Computed values

Within r2SCAN with spin–orbit coupling, NbVFe (Imma) is found to have a magnetic anisotropy energy density of 1.47 MJ/m³, a magnetic anisotropy energy (MAE) of 0.39 meV per magnetic atom, an anisotropy field of 8.9 T, a magnetic hardness parameter κ of 3.28, a theoretical maximum energy product of 34 kJ/m³ and a spin contribution to the magnetization of 0.41 T. monoclinic MnTiVSe2S2 (Cm, No. 8) was studied in r2SCAN with spin–orbit coupling, where its magnetic anisotropy energy density equals 0.31 MJ/m³ and its magnetic anisotropy energy (MAE) equals 0.13 meV per magnetic atom. tetragonal Cu2MnGe (P4/mmm, No. 123) was studied in r2SCAN with spin–orbit coupling, where its magnetic anisotropy energy density equals 0.56 MJ/m³ and its magnetic anisotropy energy (MAE) equals 0.18 meV per magnetic atom. LuFe4Ge2 (P42/mnm) was studied in r2SCAN with spin–orbit coupling, where its magnetic anisotropy energy density equals -1.11 MJ/m³, its magnetic anisotropy energy (MAE) equals -0.18 meV per magnetic atom and its spin contribution to the magnetization equals 1.10 T. rhombohedral Cu2Cr3TiS8 (R-3m, No. 166) was studied in r2SCAN with spin–orbit coupling, where its magnetic anisotropy energy density equals -0.073 MJ/m³, its magnetic anisotropy energy (MAE) equals -0.037 meV per magnetic atom and its spin contribution to the magnetization equals 0.39 T. Within r2SCAN with spin–orbit coupling, trigonal dichromium carbide (P-31m, No. 162) is found to have a magnetic anisotropy energy density of 0.35 MJ/m³ and a magnetic anisotropy energy (MAE) of 0.034 meV per magnetic atom. Within r2SCAN with spin–orbit coupling, SrCa2F7 (Cm) is found to have a magnetic anisotropy energy density of 0.022 MJ/m³, a magnetic anisotropy energy (MAE) of 0.019 meV per magnetic atom and a spin contribution to the magnetization of 0.09 T. Within r2SCAN with spin–orbit coupling, tetragonal FeNi4Rh4 (I4/mmm, No. 139) is found to have a magnetic anisotropy energy density of 2.31 MJ/m³, a magnetic hardness parameter κ of 1.76, a theoretical maximum energy product of 187 kJ/m³ and a spin contribution to the magnetization of 0.97 T. monoclinic Hf2Mn2Si2C (C2/m, No. 12) was studied in r2SCAN with spin–orbit coupling, where its magnetic anisotropy energy density equals 1.25 MJ/m³ and its magnetic anisotropy energy (MAE) equals 0.37 meV per magnetic atom. rhombohedral MnGe3I8 (R-3m, No. 166) was studied in r2SCAN with spin–orbit coupling, where its magnetic anisotropy energy density equals 0.0097 MJ/m³ and its magnetic anisotropy energy (MAE) equals 0.026 meV per magnetic atom. Within r2SCAN with spin–orbit coupling, hexagonal Ta3CrB8 (P6/mmm, No. 191) is found to have a magnetic anisotropy energy density of -0.41 MJ/m³ and a magnetic anisotropy energy (MAE) of -0.27 meV per magnetic atom. Within r2SCAN with spin–orbit coupling, monoclinic FeRh3Ir4 (C2/m, No. 12) is found to have a magnetic anisotropy energy density of 1.96 MJ/m³ and a magnetic anisotropy energy (MAE) of 1.4 meV per magnetic atom. Within r2SCAN with spin–orbit coupling, MgMn3TiO8 (C2/m) is found to have a magnetic anisotropy energy density of 0.14 MJ/m³ and a magnetic anisotropy energy (MAE) of 0.046 meV per magnetic atom. tetragonal V5ZnAl4 (P4/mmm, No. 123) was studied in r2SCAN with spin–orbit coupling, where its magnetic anisotropy energy density equals 0.26 MJ/m³ and its magnetic anisotropy energy (MAE) equals 0.047 meV per magnetic atom. Within r2SCAN with spin–orbit coupling, rhombohedral MgTi2VO6 (R3, No. 146) is found to have a magnetic anisotropy energy density of -0.024 MJ/m³. Within r2SCAN with spin–orbit coupling, cubic SrLaFeTiO6 (F-43m, No. 216) is found to have a magnetic anisotropy energy density of -0.071 MJ/m³ and a magnetic anisotropy energy (MAE) of -0.053 meV per magnetic atom. Within r2SCAN with spin–orbit coupling, Hf2FeIr2CuGa2 (P-4m2) is found to have a magnetic anisotropy energy density of 2.06 MJ/m³ and a magnetic anisotropy energy (MAE) of 1.6 meV per magnetic atom. Within r2SCAN with spin–orbit coupling, rhombohedral Li2MnSn3O8 (R-3m, No. 166) is found to have a magnetic anisotropy energy density of -0.027 MJ/m³ and a magnetic anisotropy energy (MAE) of -0.029 meV per magnetic atom. Within r2SCAN with spin–orbit coupling, orthorhombic BaMg2F7 (Cmmm, No. 65) is found to have a magnetic anisotropy energy density of 0.024 MJ/m³ and a magnetic anisotropy energy (MAE) of 0.019 meV per magnetic atom. Within r2SCAN with spin–orbit coupling, tetragonal Cr2TeO6 (P42/mnm, No. 136) is found to have a magnetic anisotropy energy density of -0.15 MJ/m³ and a magnetic anisotropy energy (MAE) of -0.045 meV per magnetic atom. Within r2SCAN with spin–orbit coupling, Co4Pt5 (I4/mmm) is found to have a magnetic anisotropy energy density of 4.90 MJ/m³, a magnetic anisotropy energy (MAE) of 0.93 meV per magnetic atom, an anisotropy field of 14 T, a magnetic hardness parameter κ of 2.73, a theoretical maximum energy product of 164 kJ/m³ and a spin contribution to the magnetization of 0.91 T. orthorhombic CoPt2 (Cmcm, No. 63) was studied in r2SCAN with spin–orbit coupling, where its magnetic anisotropy energy density equals 5.43 MJ/m³, its magnetic anisotropy energy (MAE) equals 1.4 meV per magnetic atom, its anisotropy field equals 18 T, its magnetic hardness parameter κ equals 3.37, its theoretical maximum energy product equals 120 kJ/m³ and its spin contribution to the magnetization equals 0.78 T. Within r2SCAN with spin–orbit coupling, cubic Ti4Co7Ge6 (Im-3m, No. 229) is found to have a magnetic anisotropy energy density of 0.00 MJ/m³, a magnetic anisotropy energy (MAE) of 0.00 meV per magnetic atom and a spin contribution to the magnetization of 0.05 T. Within r2SCAN with spin–orbit coupling, hexagonal V4GeC2Sb (P-6m2, No. 187) is found to have a magnetic anisotropy energy density of 0.16 MJ/m³, a magnetic anisotropy energy (MAE) of 0.051 meV per magnetic atom and a spin contribution to the magnetization of 0.11 T. Within r2SCAN with spin–orbit coupling, orthorhombic K2NaThF8 (Pmmm, No. 47) is found to have a magnetic anisotropy energy density of 0.015 MJ/m³, a magnetic anisotropy energy (MAE) of 0.0091 meV per magnetic atom and a spin contribution to the magnetization of 0.06 T. tetragonal Ni4Rh4Cu (I4/mmm, No. 139) was studied in r2SCAN with spin–orbit coupling, where its magnetic anisotropy energy density equals 4.00 MJ/m³, its magnetic anisotropy energy (MAE) equals 0.35 meV per magnetic atom, its anisotropy field equals 14 T, its magnetic hardness parameter κ equals 3.02, its theoretical maximum energy product equals 110 kJ/m³ and its spin contribution to the magnetization equals 0.74 T. tetragonal Ac2Mn2O3Se2 (I4/mmm, No. 139) was studied in r2SCAN with spin–orbit coupling, where its magnetic anisotropy energy density equals 0.10 MJ/m³ and its magnetic anisotropy energy (MAE) equals 0.054 meV per magnetic atom. Within r2SCAN with spin–orbit coupling, rhombohedral BFO (R-3, No. 148) is found to have a magnetic anisotropy energy density of 1.72 MJ/m³ and a magnetic anisotropy energy (MAE) of 0.84 meV per magnetic atom. Within r2SCAN with spin–orbit coupling, orthorhombic Nb3CoN (Cmcm, No. 63) is found to have a magnetic anisotropy energy density of 0.54 MJ/m³ and a magnetic anisotropy energy (MAE) of 0.23 meV per magnetic atom. Within r2SCAN with spin–orbit coupling, VMoCo6 (P-6m2) is found to have a magnetic anisotropy energy density of -0.53 MJ/m³, a magnetic anisotropy energy (MAE) of -0.041 meV per magnetic atom and a spin contribution to the magnetization of 0.39 T. tetragonal CoCuSb (P4/nmm, No. 129) was studied in r2SCAN with spin–orbit coupling, where its magnetic anisotropy energy density equals -0.60 MJ/m³, its magnetic anisotropy energy (MAE) equals -0.18 meV per magnetic atom and its spin contribution to the magnetization equals 0.35 T. Within r2SCAN with spin–orbit coupling, FeRhPdPt (I-4m2) is found to have a magnetic anisotropy energy density of 10.4 MJ/m³, a magnetic anisotropy energy (MAE) of 3.7 meV per magnetic atom, an anisotropy field of 25 T, a magnetic hardness parameter κ of 3.42, a theoretical maximum energy product of 223 kJ/m³ and a spin contribution to the magnetization of 1.06 T.